When CoCu₃Rh₂Si₆Zr₃ (F222, No. 22) is calculated with PBEsol, the unit-cell volume (Z = 4) is 851.7 Å³.
We ran PBEsol on Fe₃LaTa₂ (P4/mmm, No. 123) and found that its unit cell volume (Z = 1) is 93.64 Å³.
We ran PET-MAD-S 1.6 (machine-learned potential) on O₂Ti (P6₃/mmc, No. 194) and found that its volume of the conventional unit cell is 290.0 Å³ and its number of atoms in the cell is 12.
When HgMgS₂ (Pmc2₁, No. 26) is calculated with r2SCAN, the unit cell volume is 194.2 Å³ and the number of formula units Z is 2.
When BaZnO2 (P3121) is calculated with r2SCAN, the cell volume V (Z = 3) is 201.5 Å³ and the volume per atom is 16.79 Å³.
We ran PBEsol on antifluorite Li2Se (Fm-3m) and found that its conventional cell volume is 210.3 Å³ and its number of formula units Z is 4.
When BeO₅Zn₄ (P2₁, No. 4) is calculated with r2SCAN, the unit-cell volume is 211.4 Å³ and the number of atoms in the cell is 20.
When Au2(O2)F6 (P-1) is calculated with r2SCAN+rVV10, the cell volume V is 835.2 Å³, the number of formula units Z is 6 and the volume per atom is 13.92 Å³.
We ran r2SCAN on Br₄HgTl₂ (P4/mmm, No. 123) and found that its cell volume V is 221.6 Å³ and its number of atoms in the cell is 7.
We ran r2SCAN+rVV10 on As₂Mg₂S₃Te₂ (P3̄m1, No. 164) and found that its volume of the unit cell (9 atoms) is 200.2 Å³ and its volume per atom is 22.24 Å³.
We ran MACE-MPA-0 (machine-learned potential) on AgCu₂Ga (P4/mmm, No. 123) (remark: doubtful: it relaxed to a cell whose proportions differ from the given one's by over 8%) and found that its conventional cell volume is 57.38 Å³ and its number of atoms in the cell is 4.
When Au₂PRbS₄ (I222, No. 23) is calculated with r2SCAN+rVV10, the cell volume V is 402.2 Å³ and the number of atoms in the cell is 16.